First-principles data

Li$_2$MgGeTe$_4$ in I-4 / r2SCAN+rVV10 / ρ 4.17 g cm⁻³ / decomposition energy ΔE$_d$ (compound minus competing phases) 25 meV per atom / cohesive energy 3.09 eV per atom
Ra2LuBiO6 in Fm-3m / DFT-PBEsol / ρ 9.815 g cm⁻³ / avg. NN distance r$_{NN}$ 2.302 Å / lattice parameter along the a axis 8.576 Å / mean bond length between the Lu site and its 6 nearest neighbours 2.177 Å
Ta$_2$VRe$_2$ in I4mm / DFT (r2SCAN) / ρ 16.73 g cm⁻³ / decomposition energy ΔE$_d$ (compound minus competing phases) 20 meV per atom / cohesive energy 7.48 eV per atom / density of states at the Fermi level 0.27 per eV per atom
LuCoGe in P-62m / DFT (r2SCAN) / ρ 9.97 g cm⁻³ / decomposition energy ΔE$_d$ (compound minus competing phases) 22 meV per atom / cohesive energy 4.93 eV per atom / density of states at the Fermi level 0.24 per eV per atom
AuSn$_{15}$Te$_{16}$ in R3m / r2SCAN+rVV10 / ρ 6.59 g cm⁻³ / decomposition energy ΔE$_d$ (compound minus competing phases) 17 meV per atom / cohesive energy 3.25 eV per atom / density of states at the Fermi level 0.24 per eV per atom
KErO$_2$ in R-3m / DFT (r2SCAN) / ρ 6.37 g cm⁻³ / decomposition energy ΔE$_d$ (compound minus competing phases) -158 meV per atom [experiment: density = 6.25 g/cm³ (α-NaFeO2 type, X-ray density)]
MgZn$_3$S$_2$Se$_2$ in P3m1 / DFT (r2SCAN) / ρ 4.185 g cm⁻³ / avg. NN distance r$_{NN}$ 2.389 Å / lattice parameter along the a axis 3.955 Å / cell parameter along the c axis 12.96 Å / mean bond length between the Mg site and its 4 nearest neighbours 2.466 Å
Sc2IrO6 in P321 / DFT (r2SCAN) / ρ 5.97 g cm⁻³ / decomposition energy ΔE$_d$ (compound minus competing phases) 25 meV per atom / cohesive energy 6.02 eV per atom
CsKAu$_2$Cl$_8$ in P-1, superlattice with 2/2 periodicity / hybrid DFT (HSE06) / ρ 3.630 g cm⁻³ / avg. NN distance r$_{NN}$ 2.488 Å / lattice parameter along the a axis 5.970 Å / cell parameter along the b axis 7.041 Å / cell parameter along the c axis 20.72 Å / mean bond length at the K site for 10-fold coordination 3.544 Å
BaCaSn2Te2O12 in P312 / DFT (r2SCAN) / ρ 5.44 g cm⁻³ / decomposition energy ΔE$_d$ (compound minus competing phases) 0 meV per atom / cohesive energy 4.68 eV per atom
BeCdZn4S2TeSe3 in P1 / DFT (r2SCAN) / ρ 5.016 g cm⁻³ / avg. NN distance r$_{NN}$ 2.352 Å / lattice parameter along the a axis 5.674 Å / cell parameter along the b axis 5.676 Å / cell parameter along the c axis 8.803 Å / mean bond length at the Be site for 4-fold coordination 2.210 Å
Li2Mn2GeO5 in Cmc21 / r2SCAN+U / ρ 3.96 g cm⁻³ / decomposition energy ΔE$_d$ (compound minus competing phases) 71 meV per atom
Sc$_3$CoAl$_3$Ge$_2$ in P-62m / DFT (r2SCAN) / ρ 4.619 g cm⁻³ / avg. NN distance r$_{NN}$ 2.583 Å / lattice parameter along the a axis 6.629 Å / cell parameter along the c axis 3.968 Å / mean bond length between the Al site and its 12 nearest neighbours 2.836 Å
amorphous In$_{0.2}$Ge$_{0.21}$P$_{0.12}$Se$_{0.47}$ / r2SCAN+rVV10 (remark: a learned potential made the glass) / mass density 4.97 g cm⁻³
TiWCu in P4/nmm / DFT-PBEsol / ρ 11.42 g cm⁻³ / decomposition energy ΔE$_d$ (compound minus competing phases) -8 meV per atom / density of states at the Fermi level 0.53 per eV per atom
Zr$_2$FeIr$_2$CoGa$_2$ in P-4m2 / DFT-PBEsol / ρ 11.66 g cm⁻³ / avg. NN distance r$_{NN}$ 2.667 Å / lattice parameter along the a axis 4.349 Å / cell parameter along the c axis 6.182 Å / mean bond length between the Zr site and its 8 nearest neighbours 2.668 Å
CdHg$_3$ZnS$_5$ in R3m / DFT (r2SCAN) / ρ 6.357 g cm⁻³ / avg. NN distance r$_{NN}$ 2.486 Å / lattice parameter along the a axis 4.097 Å / cell parameter along the c axis 50.66 Å / mean bond length between the S site and its 4 nearest neighbours 2.519 Å
LiCu$_{10}$Ta$_4$Ni$_2$S$_{16}$ in P-4m2 / r2SCAN+rVV10 / ρ 5.16 g cm⁻³ / decomposition energy ΔE$_d$ (compound minus competing phases) 42 meV per atom / cohesive energy 4.80 eV per atom / density of states at the Fermi level 0.25 per eV per atom
Co$_8$(AsPO$_7$)(P$_2$O$_7$)$_3$ in P1 / r2SCAN+U / ρ 4.08 g cm⁻³ / decomposition energy ΔE$_d$ (compound minus competing phases) 8 meV per atom
SrBi$_2$O$_4$ in C2/m / DFT (r2SCAN) / ρ 7.11 g cm⁻³ / cohesive energy 4.39 eV per atom [experiment: density = 7.392 g/cm³ (from XRD lattice parameters)]
amorphous Zr$_{0.57}$La$_{0.33}$Y$_{0.1}$O$_{1.78}$ / r2SCAN+rVV10 (remark: a learned potential made the glass) / mass density 5.724 g cm⁻³ / modulus of elasticity 112.117 GPa / average number of nearest neighbors per cation 6.569 / avg. bond length 2.270 Å / ΔE$_{form}$ -3.737 eV per atom
Ba$_2$CaN$_2$ in I4/mmm / DFT (r2SCAN) / ρ 4.396 g cm⁻³ / avg. NN distance r$_{NN}$ 2.458 Å / lattice parameter along the a axis 4.112 Å / cell parameter along the c axis 15.31 Å / mean bond length between the Ca site and its 2 nearest neighbours 2.281 Å
CoS2 in Pnnm / DFT (r2SCAN) / ρ 4.73 g cm⁻³ [experiment: CoS2 (Pa-3): density = 4.8213 g/cm³ (300 K)]
BaLaPd$_2$As$_2$ in P-3m1 / DFT (r2SCAN) / ρ 7.266 g cm⁻³ / avg. NN distance r$_{NN}$ 2.801 Å / lattice parameter along the a axis 4.381 Å / cell parameter along the c axis 8.787 Å / mean bond length between the Pd site and its 3 nearest neighbours 2.529 Å